Sr3Rh2Zn2 (Pbcm); r2SCAN meta-GGA; ⟨V<sub>Bader</sub>⟩(Sr) 21.2 Å^3; ⟨V<sub>Bader</sub>⟩(Rh) 29.6 Å^3; ⟨V<sub>Bader</sub>⟩(Zn) 25.1 Å^3
Ca<sub>6</sub>PtSb<sub>2</sub> (P-62m, hexagonal); r2SCAN+rVV10; ⟨V<sub>Bader</sub>⟩(Ca) 16.4 Å^3; ⟨V<sub>Bader</sub>⟩(Pt) 57.1 Å^3; ⟨V<sub>Bader</sub>⟩(Sb) 53.7 Å^3
Ba<sub>3</sub>FeSb<sub>2</sub>O<sub>9</sub> (C2/m, monoclinic); r2SCAN+U; ⟨V<sub>Bader</sub>⟩(Ba) 21.4 Å^3; ⟨V<sub>Bader</sub>⟩(Fe) 9.2 Å^3; ⟨V<sub>Bader</sub>⟩(Sb) 9.0 Å^3; ⟨V<sub>Bader</sub>⟩(O) 12.9 Å^3
ordered Ba<sub>0.25</sub>Ca<sub>0.75</sub>Zn (P4/mmm, tetragonal); r2SCAN meta-GGA; ⟨V<sub>Bader</sub>⟩(Ba) 29.1 Å^3; ⟨V<sub>Bader</sub>⟩(Ca) 16.2 Å^3; ⟨V<sub>Bader</sub>⟩(Zn) 34.3 Å^3
lithium gadolinium borate (P2<sub>1</sub>/c, monoclinic); r2SCAN meta-GGA; ⟨V<sub>Bader</sub>⟩(Li) 3.1 Å^3; ⟨V<sub>Bader</sub>⟩(Gd) 13.9 Å^3; ⟨V<sub>Bader</sub>⟩(B) 1.7 Å^3; ⟨V<sub>Bader</sub>⟩(O) 16.9 Å^3